First-principles data

## LaLuO<sub>3</sub> (#156)
SevenNet-l3i5 (machine-learned potential) results
conventional cell volume (5 atoms): 73.69 Å³

## Na<sub>3</sub>Eu<sub>3</sub>Sb<sub>2</sub>Bi (#189)
PET-OMat-S (machine-learned potential) results
cell volume: 282.5 Å³
number of formula units Z: 1

## K<sub>2</sub>HgSiSe<sub>4</sub> (#121)
HSE06 results
cell volume V: 449.9 Å³
number of atoms in the cell: 16

## AuAgF<sub>6</sub> (#149)
r2SCAN results
unit cell volume (Z = 1): 115.9 Å³

## Au<sub>2</sub>ZnSnSeTe<sub>3</sub> (#8)
r2SCAN results
cell volume: 482.2 Å³
number of formula units Z: 2

## Ca3Ni7SiGe (R3m)
HSE06 results
volume of the unit cell (hexagonal axes): 540.8 Å³
number of formula units Z: 3
volume per atom: 15.02 Å³

## Hf<sub>2</sub>RhCu<sub>3</sub> (#99)
PET-MAD-S 1.6 (machine-learned potential) results
unit-cell volume: 91.08 Å³
number of formula units Z: 1
volume per atom: 15.18 Å³

## Ba<sub>7</sub>PtTi<sub>32</sub>O<sub>72</sub> (#38)
r2SCAN results
volume of the unit cell (Z = 2): 2782 Å³
volume per atom: 12.42 Å³

## wurtzite HgSe
PET-OMAD-S (machine-learned potential) results
conventional cell volume: 115.3 Å³
number of atoms in the cell: 4

## FeB-type YPt (#62)
PET-OMat (a learned potential that was trained on PBE), at its own relaxed structure and not DFT's results
unit cell volume: 178.7 Å³
number of formula units Z: 4

## CsCl-type LiMg
PBE results
volume of the conventional unit cell (Z = 1): 40.20 Å³

## In4VF7 (Cm)
r²SCAN+U results
unit cell volume: 458.2 Å³
number of atoms in the cell: 24
volume per atom: 19.09 Å³